Nb2Pt in P4/nmm, no. 129 by r2SCAN+SOC => volume of the unit cell 103.2 Å³, number of atoms in the cell 6
CaZrSb in I4/mmm by DFT (r2SCAN) => volume of the unit cell (12 atoms) 322.9 Å³
Li3I2Cl in I-4m2, no. 119 by r2SCAN+rVV10 => volume of the unit cell 329.5 Å³, number of formula units Z 2
CaPbTe2 in R-3m by PET-OMat-S (machine-learned potential) => volume of the unit cell (hexagonal axes, Z = 3) 412.5 Å³
LaAuAs in P63/mmc, no. 194 by optPBE-vdW => volume of the unit cell 146.9 Å³, number of atoms in the cell 6
bcc indium by DFT-LDA => volume of the unit cell 50.16 Å³, number of atoms in the cell 2
NaSrAlH6 in F-43m by DFT (r2SCAN) => volume of the unit cell (36 atoms) 403.8 Å³
Sr2TlTaO6 in Fm-3m, no. 225 by r2SCAN+D3(BJ)-ATM => volume of the unit cell (40 atoms) 570.6 Å³
Bi2Al4O9 in Pbam by DFT (r2SCAN) => volume of the unit cell (30 atoms) 358.2 Å³
Pb2FeSbO6 in Amm2, no. 38 by r2SCAN+U => volume of the unit cell (Z = 4) 521.6 Å³
YSbSiO6 in P312, no. 149 by hybrid DFT (HSE06) => volume of the unit cell 103.6 Å³, number of atoms in the cell 9
CrWO4F2 in P1 by r2SCAN+U => volume of the unit cell 98.56 Å³, number of formula units Z 1
Mg2AgAlTe4 in I-42m, no. 121 by DFT (PBEsol) => volume of the unit cell (Z = 2) 505.4 Å³
Ba2MgSi in Amm2 by vdW-DF2 => volume of the unit cell 313.4 Å³, number of atoms in the cell 8, volume per atom 39.17 Å³
Ba2Rh2Zn in R-3m, no. 166 by HISS => volume of the unit cell (hexagonal axes) 502.1 Å³, number of atoms in the cell 15
LiMnSe2 in Pnnm by DFT (r2SCAN) => volume of the unit cell (8 atoms) 153.1 Å³
Ti2CoNi in P4/mmm by DFT (r2SCAN) => volume of the unit cell 53.44 Å³, number of atoms in the cell 4
Ni2Ru in Immm, no. 71 by DFT (PBE) => volume of the unit cell 71.46 Å³, number of formula units Z 2
La3YO in Pm-3m, no. 221 by mBEEF => volume of the unit cell 138.4 Å³, number of formula units Z 1
VIrGe in F-43m, no. 216 by DFT (PBEsol) => volume of the unit cell 192.3 Å³, number of formula units Z 4
Li2CdSe2 in R3m, no. 160 by DFT (r2SCAN) => volume of the unit cell (hexagonal axes) 342.3 Å³, number of atoms in the cell 15
Li2CoO3 in C2/m, no. 12 by r2SCAN+U => volume of the unit cell 190.8 Å³, number of atoms in the cell 24, volume per atom 7.950 Å³
Mg3Ir2RhSi3 in P-62m, no. 189 by DFT-LDA => volume of the unit cell (Z = 1) 129.0 Å³
SrCdZn2In in Imm2, no. 44 by HSEsol => volume of the unit cell (Z = 2) 231.5 Å³, volume per atom 23.15 Å³
Cd8SeTe7 in Pmm2, no. 25 by DFT (r2SCAN) => volume of the unit cell 550.6 Å³, number of formula units Z 1
La3AgAu in Cmcm by DFT (PBEsol) => volume of the unit cell (20 atoms) 542.5 Å³, volume per atom 27.12 Å³
PdAu3Al4 in Cc, no. 9 by BEEF-vdW => volume of the unit cell 556.8 Å³, number of atoms in the cell 32
NbWS3Se in P3m1 by r2SCAN+D3(BJ) => volume of the unit cell (6 atoms) 115.6 Å³, volume per atom 19.27 Å³
CoCuNi4Al8 in P2/m, no. 10 by DFT (PBEsol) => volume of the unit cell 182.3 Å³, number of formula units Z 1
CaY5Co6C6 in P-4m2, no. 115 by DFT (r2SCAN) => volume of the unit cell 277.7 Å³, number of formula units Z 1
Zr4V8W4CN7 in Fmm2 by DFT (r2SCAN) => volume of the unit cell (96 atoms) 1143 Å³
Mg3Fe3As4 in P-43m, no. 215 by PET-OMat-S (machine-learned potential) (remark: not the ground state) => volume of the unit cell 185.2 Å³, number of atoms in the cell 10